Calculated properties

| Formula | Symmetry | Functional | DOS(EF) [per eV per atom] |
|---|---|---|---|
| monoclinic Bi2AgCuMg2 | Pm, No. 6 | DFT-r2SCAN | 0.15 |
| WCo5Pt6 | Cmmm | DFT-r2SCAN | 0.52 |